Calculated properties

Calculations on NdNbO4 (C2/c, #15) with r²SCAN yield a mean on site force constant (Nd) of 214 N/m, a mean on site force constant (Nb) of 616 N/m and a mean on site force constant (O) of 213 N/m.

With r²SCAN, we obtain for RbZn4As2P (P4/mmm, #123) (remark: without LO-TO splitting) a top optical phonon of 285 cm⁻¹.

Calculations on Fm-3m BaF2(110)/P2/c Lu2WO6(001) with r2SCAN+rVV10 yield a work of separation of 1.07 J/m², a shortest distance across of 1.99 Å and an interface dipole of -1.94 eV.

With r²SCAN, we obtain for YPt3Al9 (R32, #155) a states at Fermi level with spin-orbit coupling of 0.14 per eV per atom and a cohesive energy with spin-orbit coupling of 4.87 eV/atom.

With r2SCAN+D4, we obtain for CO2-III (Cmce, #64) an energy relative to the Pnma structure of -3.93 meV/atom.

With r²SCAN, we obtain for the (114) surface of TaNb7 (I4/mmm) a surface energy of 2.27 J/m².

Calculations on Rb2TaBr6 (Fm-3m, #225) (at the lattice parameters of Cs2TaBr6) with r²SCAN yield a bulk modulus of 8 GPa.

With r²SCAN, we obtain for Yb5Sn3 (P63/mcm) an energy of formation of -0.74 eV per atom.

With optB86b-vdW, we obtain for LaPtAs (Cmcm, #63) a calculated band gap of 0.00 eV.

Calculations on AgAuCu3In (P3m1, #156) with r2SCAN+D3(BJ)-ATM+SOC yield a density of states within about 0.4 eV of the Fermi level of 0.284 states/eV per atom.

Calculations on Si on Sb's site in SbO(AsO4) (P212121) (in the growth that favours it most) with r2SCAN with HSE06 band edges yield a formation energy with Fermi level in mid gap of 2.47 eV.

With r2SCAN+SOC, we obtain for FeNiPt (Amm2) a magnetic hardness parameter of 0.58, a bound on the energy product of 340 kJ/m³ and a spin magnetisation of 1.31 T.